Calculated properties

Crystal	Symmetry	Method	Remark	Result
La2N2Se	C2/c	r2SCAN	-	unit cell volume 402.2 Å³; number of atoms in the cell 20
fergusonite YTaO4	C2/c, No. 15	MACE-MPA-0+D3(BJ) (machine-learned potential)	-	unit cell volume (Z = 4) 298.2 Å³
Bi7 O44 Sb1 Ti16	P1, No. 1	r2SCANh	-	conventional cell volume (68 atoms) 825.5 Å³; volume per atom 12.14 Å³
Sn3Si4C3	Cm	PET-MAD-S 1.6 (machine-learned potential)	-	volume of the conventional unit cell (20 atoms) 329.8 Å³
Bi1 Sb2 Te3	P-3m1, No. 164	r2SCAN+rVV10	-	cell volume V 401.0 Å³; number of atoms in the cell 12
Al1 Co3 V2	P4/mmm, No. 123	r2SCAN	-	unit cell volume (Z = 1) 71.24 Å³
C1 Hf2 P1	P63/mmc, No. 194	r2SCAN	-	cell volume V (8 atoms) 121.4 Å³
Hf1 Si1 W1	Pnma, No. 62	SG4	-	volume of the conventional unit cell 194.7 Å³; number of formula units Z 4
CuPt-ordered InGaSb2	R3m, No. 160	PET-MAD-S 1.6 (machine-learned potential)	-	cell volume (hexagonal axes) 384.1 Å³; number of formula units Z 3
Br2 Cd1 Cs4 Hg1	Amm2, No. 38	HSE06	-	unit cell volume (16 atoms) 867.1 Å³
Bi1 Tl1	Pm-3m, No. 221	LDA	-	volume of the unit cell 58.23 Å³; number of formula units Z 1; volume per atom 29.11 Å³
Co2GeO5	C2/c	r2SCAN+U	-	unit cell volume 1410 Å³; number of formula units Z 20; volume per atom 8.810 Å³
Al1 Ge2 Rb2 Sc1	P-4m2, No. 115	r2SCAN	-	unit cell volume (Z = 1) 175.4 Å³; volume per atom 29.23 Å³
Nb1 P8 Ta6 V1	Pmm2, No. 25	PBEsol	-	volume of the conventional unit cell (Z = 1) 242.6 Å³
thortveitite-type Ca2As2O7	C2/m, No. 12	r2SCAN	-	volume of the unit cell 316.8 Å³; number of atoms in the cell 22
Be2CdTe3	I4/mmm	PBEsol	-	unit-cell volume 263.5 Å³; number of atoms in the cell 12; volume per atom 21.96 Å³
Fe2 Ta1 Zr1	P4/mmm, No. 123	PBEsol	-	cell volume 58.27 Å³; number of formula units Z 1; volume per atom 14.57 Å³
F2 K1 Rb1	P4/mmm, No. 123	rSCAN	-	unit cell volume 81.77 Å³; number of atoms in the cell 4
Y3 Zn1	P4/mmm, No. 123	MS-B86bl	-	unit cell volume (Z = 1) 114.2 Å³
Ag6 Ca1 Ga6	Immm, No. 71	r2SCAN	-	cell volume V 463.3 Å³; number of formula units Z 2
LaCd2	P6/mmm	PET-OMAD-S (machine-learned potential)	-	unit-cell volume (3 atoms) 75.65 Å³
InGa3P3Sb	Pm	r2SCAN	-	cell volume V 189.3 Å³; number of atoms in the cell 8
γ'-MoC	-	vdW-DF2	-	cell volume V (Z = 4) 89.60 Å³
Hf1 O4 Sn1	P21/c, No. 14	MACE-MPA-0 (machine-learned potential)	-	conventional cell volume (Z = 2) 151.9 Å³
C1 Zn2	Fm-3m, No. 225	HSE06	-	conventional cell volume 139.1 Å³; number of formula units Z 4
Cs2 H9 Mg3 Rb1	R-3m, No. 166	PBEsol	-	volume of the conventional unit cell (hexagonal axes, Z = 3) 702.0 Å³; volume per atom 15.60 Å³
Ag1 Au2 Mg2 Sc2 Zn1	P-4m2, No. 115	mBEEF	-	unit cell volume 145.3 Å³; number of formula units Z 1
quartz-type GeO2	-	revPBE	-	unit cell volume (9 atoms) 135.0 Å³
Rb1 Sn3	P63/mmc, No. 194	r2SCAN+rVV10	-	unit cell volume 279.2 Å³; number of atoms in the cell 8
β-Sn3N4	-	PBE	-	conventional cell volume 238.5 Å³; number of atoms in the cell 14; volume per atom 17.03 Å³
Hf1 Lu1 N1 O2	P21/m, No. 11	HSE06	-	cell volume V 126.8 Å³; number of atoms in the cell 10
S1 Sb2 Zr2	I4/mmm, No. 139	PET-MAD-S 1.6 (machine-learned potential)	doubtful: it relaxed to a cell whose proportions differ from the given one's by over 8%	conventional cell volume 394.6 Å³; number of atoms in the cell 10